Computed values

r2SCAN gives orthorhombic Tl₂Fe₃S₄ (Ibam, No. 72) a dNN(Fe–S) of 2.31 Å and a dNN(Tl–S) of 3.31 Å.

r2SCAN gives monoclinic Na₃CrZr₂S₆ (C2/m, No. 12) a dNN(Cr–S) of 2.48 Å, a dNN(Zr–S) of 2.58 Å and a dNN(Na–S) of 2.80 Å.